Ba2FePbO6 [Fm-3m], at 9 GPa by TM (remark: not the ground state) -> density of electronic states g(E) within roughly 0.2 eV on either side of the Fermi level 0.144 states/eV per atom, spin polarization P close to the Fermi level -36.91 %, max. atomic spin moment ms 2.781 μ_B
Ba4Mn3ThO12 [R-3m] by HSE06 -> computed direct gap Eg^dir 4.08 eV, computed energy gap including spin-orbit interaction 4.07 eV